DFT results

According to r2SCAN+rVV10, iron vanadium sulfide (Fe<sub>2</sub>VS<sub>4</sub>) (Cc, #9) has a maximum altermagnetic spin splitting of 0.58 eV, a mean altermagnetic spin-splitting energy ⟨ΔE⟩ of 0.058 eV and a stabilization energy of the best altermagnetic state over the best non-altermagnetic state of 28.0 meV per magnetic atom.
According to r2SCAN+U, MnPtO4 (I41md) has a maximum altermagnetic spin splitting of 0.47 eV, a mean altermagnetic spin-splitting energy ⟨ΔE⟩ of 0.077 eV and a stabilization energy of the best altermagnetic state over the best non-altermagnetic state of 6.3 meV per magnetic atom.
At the r2SCAN level, Fe2O(AsO4) (I41md) shows a maximum altermagnetic spin splitting of 0.29 eV.
According to r2SCAN, vanadium fluoride (VF<sub>4</sub>) (P2<sub>1</sub>/c, #14) has a maximum altermagnetic spin splitting of 0.02 eV, a mean altermagnetic spin-splitting energy ⟨ΔE⟩ of 0.010 eV and a stabilization energy of the best altermagnetic state over the best non-altermagnetic state of 0.0 meV per magnetic atom.
According to r2SCAN+rVV10, potassium copper nickel chloride (K<sub>2</sub>CuNiCl<sub>6</sub>) (P2<sub>1</sub>/c, #14) has a maximum altermagnetic spin splitting of 0.38 eV, a mean altermagnetic spin-splitting energy ⟨ΔE⟩ of 0.031 eV and a stabilization energy of the best altermagnetic state over the best non-altermagnetic state of 41.2 meV per magnetic atom.
At the r2SCAN level, HgFe2S4 (I-42m) shows a maximum altermagnetic spin splitting of 0.28 eV, a mean altermagnetic spin-splitting energy ⟨ΔE⟩ of 0.038 eV and a stabilization energy of the best altermagnetic state over the best non-altermagnetic state of 12.5 meV per magnetic atom.
At the r2SCAN+U level, lithium manganese indium oxide (LiMn<sub>2</sub>InO<sub>4</sub>) (Cmmm, #65) shows a maximum altermagnetic spin splitting of 0.21 eV, a mean altermagnetic spin-splitting energy ⟨ΔE⟩ of 0.044 eV and a stabilization energy of the best altermagnetic state over the best non-altermagnetic state of 2.8 meV per magnetic atom.
At the r2SCAN+U level, orthorhombic perovskite YbCrO<sub>3</sub> shows a maximum altermagnetic spin splitting of 0.12 eV, a mean altermagnetic spin-splitting energy ⟨ΔE⟩ of 0.012 eV and a stabilization energy of the best altermagnetic state over the best non-altermagnetic state of 0.3 meV per magnetic atom.
According to r2SCAN+U+rVV10, Mn2CrBr2Cl4 (Pnnm) has a maximum altermagnetic spin splitting of 0.36 eV, a mean altermagnetic spin-splitting energy ⟨ΔE⟩ of 0.139 eV and a stabilization energy of the best altermagnetic state over the best non-altermagnetic state of 5.8 meV per magnetic atom.
According to r2SCAN+U, iron palladium fluoride (FePdF<sub>5</sub>) (C222<sub>1</sub>, #20) has a maximum altermagnetic spin splitting of 0.22 eV, a mean altermagnetic spin-splitting energy ⟨ΔE⟩ of 0.041 eV and a stabilization energy of the best altermagnetic state over the best non-altermagnetic state of 6.8 meV per magnetic atom.
At the r2SCAN+rVV10 level, Mn<sub>2</sub>PCl (P4mm, #99) shows a maximum altermagnetic spin splitting of 1.26 eV, a mean altermagnetic spin-splitting energy ⟨ΔE⟩ of 0.468 eV and a stabilization energy of the best altermagnetic state over the best non-altermagnetic state of 18.1 meV per magnetic atom.
At the r2SCAN+U+rVV10 level, Mn2FeCl6 (P42/mnm) shows a maximum altermagnetic spin splitting of 0.64 eV, a mean altermagnetic spin-splitting energy ⟨ΔE⟩ of 0.109 eV and a stabilization energy of the best altermagnetic state over the best non-altermagnetic state of 10.8 meV per magnetic atom.